Calculated properties

| compound | space group | theory | remark | result |
|---|---|---|---|---|
| tetragonal Ti₂MoCo | P4/mmm | PBEsol+DMFT | - | maximum dynamically screened moment of a d shell in the paramagnetic state 0.229 μ_B; maximum instantaneous local moment of a d shell 1.750 μ_B; quasiparticle mass renormalization 1.280 |
| cubic Sr₂RuAlO₆ | Fm-3m | PBEsol+DMFT | not the ground state | maximum dynamically screened moment of a d shell in the paramagnetic state 2.298 μ_B; maximum instantaneous local moment of a d shell 2.621 μ_B |